Calculated properties

Compound, Symmetry, System, Method, Remark, Result
As6Fe7O24, P-1, -, r2SCAN+U, -, heat of formation -1.6 eV/atom
ordered Mg0.5Zn0.5Se, P-4m2, electron transport, r2SCAN with spin–orbit coupling, -, "Seebeck coefficient (1e+18 cm⁻³ doping, 300 K) -271 uV/K; Seebeck coefficient (1e+19 cm⁻³ doping, 300 K) -105 uV/K; Seebeck coefficient (1e+20 cm⁻³ doping, 300 K) -27 uV/K"
PdSSi, P213, -, r2SCAN+rVV10, -, atomic volume 16 Å3/atom
Ba2Ga4Ge3Sn, P-4m2, Sn-119 Mossbauer data, r²SCAN, -, tin isomer shift referenced to SnO2 or CaSnO3 2.32 mm/s; quadrupole splitting ΔEQ of Sn 1.44 mm/s; Vzz at the Sn nucleus -17.3 ×10²¹ V/m²; quadrupole asymmetry parameter for tin 0.00
NaS2Sm, R-3m, -, r²SCAN, -, ΔE(VB1–VB2) 0.00 eV
NiRuW, P-6m2, compare: mixture, BEEF-vdW, -, DFT formation energy E_form (BEEF-vdW) -0.068 eV/atom; formation energy uncertainty from the BEEF-vdW ensemble 0.026 eV/atom; spread of ΔE = E − E(competing-phase mixture) 14 meV atom⁻¹; share of ensemble functionals that energetically favor it over the mixture of competing phases 60 %
HfSn/AlGaN2 (0001) contact, -, -, r²SCAN, -, interface energy E_int 0.03 J m⁻²
bixbyite O3Y2, -, Si_{Y}-H_{i}, HSE, shallow levels aren't counted, maximum stable charge 2 e